Simulation summary

We ran LDA on CsCl-type KH (+1.2% (001) biaxial strain) and found that its lowest optical phonon at the zone centre (negative if imaginary) is 461.0 cm⁻¹, its mean electronic relative permittivity is 3.385, its long-wavelength refractive index (mean over directions) is 1.840 and its birefringence (extraordinary less ordinary index) is -0.005. As measured, unstrained KH (Fm-3m) has a refractive index of 1.453 (at 589 nm, 298 K).
We ran HSE06 on Nb3Ru in Fm-3m, cubic (15 GPa) (remark: without LO-TO splitting) and found that its highest zone-center phonon is 257 cm⁻¹.